Simulation summary

the P4_2/nmc ZrO2(001)/F-43m AlAs(100) interface was studied in r2SCAN+rVV10, where its work of interfacial separation equals 1.48 J/m2, its shortest film–substrate distance equals 1.78 Å and its interface dipole Δ equals -1.59 eV.
Within r2SCAN+rVV10, F-43m AlSb(110) on I-42d CdSnAs2(110) is found to have a work of separation (WoS) of 1.49 J/m2, a shortest cross-interface distance d_min of 2.42 Å and an interface dipole Δ of -0.01 eV.
the P6_3/mmc WSe2(0001)/R-3m Bi2Te3(0001) interface was studied in r2SCAN+rVV10, where its work of interfacial separation equals 0.262 J/m2, its shortest film–substrate distance equals 3.64 Å and its interface dipole Δ equals 0.00246 eV.
the P6_3/mcm Ti5Si3(10-10)/Fm-3m GdSb(100) interface was studied in r2SCAN+rVV10, where its work of interfacial separation equals 2.30 J/m2, its shortest film–substrate distance equals 2.66 Å and its contact potential difference equals -0.41 eV.
the Pbam PbZrO3(001)/C2/m Ga2O3(100) interface, lattice match 2 was studied in r2SCAN+rVV10, where its work of interfacial separation equals 1.90 J/m2, its shortest film–substrate distance equals 1.97 Å and its interface dipole Δ equals -1.34 eV.
Within r2SCAN+rVV10, the P6/mmm YCu5(0001)/R-3m Bi2Se3(0001) interface (remark: this method failed a lab check: work of separation) is found to have a work of interfacial separation of 1.71 J/m2.
the P6_3mc AlN(10-10)/Fm-3m ScN(100) interface was studied in r2SCAN+rVV10, where its work of interfacial separation equals 1.59 J/m2, its shortest film–substrate distance equals 2.01 Å and its interface dipole Δ equals 0.921 eV.
the R-3m NaTmS2(10-14)/I-4 Cu2ZnSnSe4(001) interface was studied in r2SCAN+rVV10, where its work of interfacial separation equals 0.86 J/m2, its shortest film–substrate distance equals 2.29 Å and its interface dipole Δ equals -0.82 eV.
the R-3 CaPdF6(01-12)/I-42d CuGaS2(101) interface was studied in r2SCAN+rVV10, where its work of interfacial separation equals 0.680 J/m2, its shortest film–substrate distance equals 1.88 Å and its interface dipole Δ equals 1.42 eV.
the P6_3/mmc Mg(10-10)/Pnna GeAsSe(001) interface was studied in r2SCAN+rVV10 (remark: this method failed a lab check: work of separation), where its work of interfacial separation equals 0.79 J/m2.
Within r2SCAN+rVV10, the F-43m CdTe(110)/P-3m1 Pr2O2Se(01-11) interface is found to have a work of interfacial separation of 0.37 J/m2, a shortest film–substrate distance of 2.27 Å and an interface dipole Δ of 0.84 eV.
the Fm-3m CaF2(110)/Cmce LaOS(201) interface was studied in r2SCAN+rVV10, where its work of interfacial separation equals 0.746 J/m2, its shortest film–substrate distance equals 2.24 Å and its interface dipole Δ equals -1.24 eV.
the Pm-3m FeRh(100)/Fm-3m Al(100) interface, lattice match 3 was studied in r2SCAN+rVV10, where its work of interfacial separation equals 4.35 J/m2, its shortest film–substrate distance equals 2.39 Å and its contact potential difference equals 0.00972 eV.
the P4_12_12 SiO2(101)/R-3m B(10-11) interface, lattice match 3 was studied in r2SCAN+rVV10, where its work of interfacial separation equals 3.67 J/m2, its shortest film–substrate distance equals 1.42 Å and its interface dipole Δ equals 0.599 eV.
Within r2SCAN+rVV10, I4/mmm Ca4As2O(001) on P21/m ZrSe3(001) is found to have a work of interfacial separation of 0.66 J/m2, a shortest film–substrate distance of 2.92 Å and an interface dipole Δ of -1.33 eV.
Within r2SCAN+rVV10, Fe(110) on a TaN(10−10) (tungsten carbide structure) substrate is found to have a work of separation (WoS) of 3.26 J/m2, a work of adhesion W_ad (at most 2γ_metal) of 3.26 J/m2, a contact angle of 81 ° and an interfacial separation of 1.73 Å.
Within r2SCAN+rVV10, the Pm-3m MgAg(100)/Pm-3n W(100) interface is found to have a work of interfacial separation of 3.20 J/m2, a shortest film–substrate distance of 2.74 Å and a contact potential difference of -0.97 eV.
Re(0001) on an Al2O3(01−12) (corundum structure) substrate was studied in r2SCAN+rVV10 (remark: this method failed a lab check: a work of adhesion's change between two substrates), where its work of separation (WoS) equals 1.63 J/m2, its work of adhesion W_ad (at most 2γ_metal) equals 1.63 J/m2 and its contact angle equals 119 °.
the P4/mmm FePd(001)/Pm-3m TlCl(100) interface was studied in r2SCAN+rVV10 (remark: this method failed a lab check: work of separation), where its work of interfacial separation equals 0.70 J/m2.
Within r2SCAN+rVV10, the P-3m1 PtS2(0001)/P6_3mc ZnO(10-10) interface is found to have a work of interfacial separation of 0.544 J/m2, a shortest film–substrate distance of 2.56 Å and an interface dipole Δ of -0.516 eV.
Within r2SCAN+rVV10, the Pbam Pb3O4(110)/P4_2/nmc HfO2(101) interface is found to have a work of interfacial separation of 0.74 J/m2, a shortest film–substrate distance of 2.04 Å and an interface dipole Δ of -1.17 eV.
Within r2SCAN+rVV10, the Fm-3m Al(111)/Pm-3m HoTl(110) interface is found to have a work of interfacial separation of 1.81 J/m2, a shortest film–substrate distance of 2.82 Å and a contact potential difference of 0.303 eV.
TiAl(101) on a BaO(110) (rock salt type) substrate was studied in r2SCAN+rVV10 (remark: this method failed its lab check), where its work of separation (WoS) equals 1.76 J/m2, its work of adhesion W_ad (at most 2γ_metal) equals 1.76 J/m2 and its contact angle equals 98 °.
Within r2SCAN+rVV10, the Pca2_1 HfO2(210)/Cm ScAl3N4(010) [wurtzite (11-20)] interface is found to have a work of interfacial separation of 2.05 J/m2, a shortest film–substrate distance of 1.81 Å and an interface dipole Δ of 0.15 eV.
the R-3m Sb2Te3(0001)/Cc Cu2SiS3(010) interface was studied in r2SCAN+rVV10, where its work of interfacial separation equals 0.249 J/m2, its shortest film–substrate distance equals 2.75 Å and its interface dipole Δ equals -0.749 eV.
the I4/mcm CuAl2(110)/P6_3/mmc LaSeF(10-10) interface, lattice match 2 was studied in r2SCAN+rVV10 (remark: this method failed a lab check: work of separation), where its work of interfacial separation equals 0.665 J/m2.
Within r2SCAN+rVV10, CuPd(110) on a Ca-terminated CaTiO3(010) (orthorhombic perovskite type) substrate (remark: this method failed a lab check: a work of adhesion's change between two substrates) is found to have a work of separation (WoS) of 1.15 J/m2, a work of adhesion W_ad (at most 2γ_metal) of 1.15 J/m2 and a contact angle of 114 °.
the F-43m ZnS(110)/P2/c LuTaO4(010) interface was studied in r2SCAN+rVV10, where its work of interfacial separation equals 0.50 J/m2, its shortest film–substrate distance equals 2.10 Å and its interface dipole Δ equals 0.47 eV.
Pm-3m PrHg(100) on Fm-3m PbS(100) was studied in r2SCAN+rVV10 (remark: this method failed a lab check: work of separation), where its work of interfacial separation equals 1.85 J/m2.
R3m InSe(0001) on Pm-3m CsAu(110) was studied in r2SCAN+rVV10, where its work of interfacial separation equals 0.28 J/m2, its shortest film–substrate distance equals 3.32 Å and its interface dipole Δ equals 0.88 eV.
Within r2SCAN+rVV10, the P-4m2 Ga2AsP(100) [zincblende (110)]/P-3m1 SrMg2Bi2(10-11) interface is found to have a work of interfacial separation of 0.61 J/m2, a shortest film–substrate distance of 2.47 Å and an interface dipole Δ of 1.06 eV.
Within r2SCAN+rVV10, the Fm-3m Pt(111)/I-42d CdSnAs2(110) interface (remark: this method failed a lab check: work of separation) is found to have a work of interfacial separation of 2.58 J/m2.